Simulation summary

sinoite (Si2N2O), N_O–V_O / HSE06 (remark: at or just beyond a band edge in HSE06) / transition level above valence band (-2/-3): 6.64 eV / transition level below conduction band (-2/-3): -0.04 eV
KF·2H2O (Pmc21), Cl on O's site, site 2a at 0 0.3 0.29 / HSE06 / transition level above valence band (+1/-1): 4.40 eV / transition level below conduction band (+1/-1): 2.88 eV
C3H3InO6 (P63), F on O's site, site 6c at 0.02 0.58 0.76 / HSE06 (remark: further charges may be stable) / transition level above valence band (+1/-1): 3.98 eV / transition level below conduction band (+1/-1): 2.82 eV
Ca2MgO3 (No. 164), Eu_Ca / HSE06 / transition level above valence band (+1/0): 3.55 eV / transition level below conduction band (+1/0): 2.18 eV
Sb2(SO4)3 (No. 14), C_O, site multiplicity 4, Wyckoff letter e, coordinates 0.16 0.56 0.4 / DD-RSH-CAM (remark: further charges may be stable) / transition level above valence band (+2/-2): 3.60 eV / transition level below conduction band (+2/-2): 3.63 eV
Ag2InGaTe4 (No. 82), Sn_In / HSE06 / transition level above valence band (+1/0): 0.91 eV / transition level below conduction band (+1/0): 0.22 eV
monoclinic ZrO2 (P21/c), Ga on Zr's site next to Ti on Zr's site / HSE06 (remark: a level of Ga_Zr–Ti_Zr may be missing) / transition level above valence band (0/-1): 0.83 eV / transition level below conduction band (0/-1): 4.38 eV / transition level above valence band (-1/-2): 3.95 eV / transition level below conduction band (-1/-2): 1.26 eV / transition level above valence band (-2/-3): 5.17 eV
Ti2Rh2SbAs (No. 6), V_Sb, Wyckoff position 1b at (0.37, 0.5, 0.62) / r²SCAN with HSE06 band edges (remark: further charges may be stable) / transition level above valence band (-2/-3): 1.24 eV / transition level below conduction band (-2/-3): 0.25 eV
monoclinic SrNb2O6, Mn_Nb, site multiplicity 4, Wyckoff letter e, coordinates 0.01 0.53 0.14 / r²SCAN with HSE06 band edges / transition level above valence band (+1/0): 1.19 eV / transition level below conduction band (+1/0): 3.34 eV / transition level above valence band (-2/-3): 3.69 eV / transition level below conduction band (-2/-3): 0.84 eV
KBOF2 (No. 14), S_F, site multiplicity 4, Wyckoff letter e, coordinates 0.09 0.72 0.37 / r²SCAN with HSE06 band edges / transition level above valence band (0/-1): 3.85 eV / transition level below conduction band (0/-1): 4.26 eV
Zn4B6O13 (No. 217), Si_B / DD-RSH-CAM / transition level above valence band (+1/-1): 6.88 eV / transition level below conduction band (+1/-1): 0.71 eV
AgIn3P2Te2 (No. 115), C_P / r²SCAN+rVV10 with HSE06 band edges / transition level above valence band (0/-1): 0.05 eV / transition level below conduction band (0/-1): 0.68 eV
ordered Ge0.75Si0.25O2 (No. 154), V_O, Wyck. 6c, x/a = 0.19, y/b = 0.55, z/c = 0.92 / HSE06 (remark: further charges may be stable) / transition level above valence band (+2/0): 2.19 eV / transition level below conduction band (+2/0): 3.75 eV / transition level above valence band (0/-1): 5.61 eV / transition level below conduction band (0/-1): 0.33 eV
apatite-type Ba5V3O12F, O_F / r²SCAN with HSE06 band edges / transition level above valence band (0/-1): 2.61 eV / transition level below conduction band (0/-1): 3.08 eV
InO (No. 139), H_i / HSE06 / transition level above valence band (+1/0): 1.61 eV / transition level below conduction band (+1/0): 0.02 eV
Lu4Zr3O12 (No. 1), Nb_Zr, on the 1a site, fractional coordinates 0.39, 0.69, 0.86 / DD-RSH-CAM / transition level above valence band (+1/0): 4.56 eV / transition level below conduction band (+1/0): 2.67 eV / transition level above valence band (0/-1): 5.68 eV / transition level below conduction band (0/-1): 1.55 eV / transition level above valence band (-1/-3): 6.33 eV / transition level below conduction band (-1/-3): 0.91 eV
AgCu2AsS4 (No. 121), Mg_Cu / HSE06 / transition level above valence band (+1/0): 1.18 eV / transition level below conduction band (+1/0): 0.01 eV
RbBSe3 (No. 14), As_Se, site multiplicity 4, Wyckoff letter e, coordinates 0.44 0.68 0.68 / HSE06 / transition level above valence band (+1/0): 0.63 eV / transition level below conduction band (+1/0): 1.87 eV / transition level above valence band (0/-1): 0.99 eV / transition level below conduction band (0/-1): 1.51 eV
LuY3O6 (No. 5), V_Lu, on the 2a site, fractional coordinates 0, 0.5, 0 / r²SCAN with HSE06 band edges / transition level above valence band (-2/-3): 1.93 eV / transition level below conduction band (-2/-3): 3.66 eV
wolframite-type ScTaO4, Pr_Sc / HSE06 (remark: 4f levels left out) / transition level above valence band (+4/0): 0.74 eV / transition level below conduction band (+4/0): 5.08 eV
NbSeCl3 (No. 13), V_Se / DD-RSH-CAM / transition level above valence band (0/-1): 2.25 eV / transition level below conduction band (0/-1): 0.42 eV
GaAl2As3 (No. 9), As_i / HSE06 (remark: further charges may be stable) / transition level above valence band (+3/+1): 0.09 eV / transition level below conduction band (+3/+1): 1.99 eV / transition level above valence band (+1/0): 0.83 eV / transition level below conduction band (+1/0): 1.25 eV / transition level above valence band (0/-1): 1.04 eV / transition level below conduction band (0/-1): 1.04 eV
In2Ge2O7 (Fd-3m), F on O's site, site 48f at 0.42 0.12 0.12 / HSE06 (remark: further charges may be stable) / transition level above valence band (+1/0): 3.09 eV / transition level below conduction band (+1/0): 0.00 eV
glassy TeO (atomic ratio Te:O = 33.3:66.7), H_i, site-averaged / HSE06 (remark: this method failed its lab check; a learned potential made the glass) / transition level above valence band (+1/0): 3.07 eV / transition level below conduction band (+1/0): 0.85 eV / transition level above valence band (0/-1): 1.90 eV / transition level below conduction band (0/-1): 2.02 eV / transition level above valence band (+1/-1): 2.48 eV / transition level below conduction band (+1/-1): 1.44 eV
BiCuPdSe3 (No. 19), F_Se, on the 4a site, fractional coordinates 0.23, 0.13, 0.91 / r²SCAN with HSE06 band edges / transition level above valence band (+1/-1): 0.75 eV / transition level below conduction band (+1/-1): 0.25 eV
SrMg3TiN4 (No. 88), V_N, at (0.08, 0.08, 0.69), Wyckoff 16f / HSE06 / transition level above valence band (+3/+2): 0.65 eV / transition level below conduction band (+3/+2): 2.94 eV / transition level above valence band (+2/+1): 1.29 eV / transition level below conduction band (+2/+1): 2.30 eV / transition level above valence band (+1/0): 2.36 eV / transition level below conduction band (+1/0): 1.24 eV
Ag2HfF6 (No. 189), V_F, at (x, y, z) = (0.66, 0, 0.5), Wyckoff 3g / DD-RSH-CAM / transition level above valence band (+1/-1): 5.76 eV / transition level below conduction band (+1/-1): 1.49 eV
ordered Ga0.25Al0.75Sb (No. 215), H_i / r²SCAN+rVV10 with HSE06 band edges / transition level above valence band (+1/-1): 0.54 eV / transition level below conduction band (+1/-1): 0.58 eV
monoclinic InSe (C2/m), As on Se's site / DD-RSH-CAM / transition level above valence band (+1/-1): 0.39 eV / transition level below conduction band (+1/-1): 1.29 eV
Y4Si2O7S3 (I41/amd), interstitial H / r²SCAN with HSE06 band edges / transition level above valence band (+1/-1): 2.23 eV / transition level below conduction band (+1/-1): 1.30 eV
Ca2LaNbO6 (Pc), O vacancy, site 2a at 0.39 0.43 0.19 / r²SCAN with HSE06 band edges (remark: further charges may be stable) / transition level above valence band (+2/+1): 3.54 eV / transition level below conduction band (+2/+1): 1.56 eV / transition level above valence band (+1/0): 4.22 eV / transition level below conduction band (+1/0): 0.88 eV
InGaO3 (No. 148), Si_Ga / r²SCAN with HSE06 band edges / transition level above valence band (+1/0): 3.40 eV / transition level below conduction band (+1/0): 0.02 eV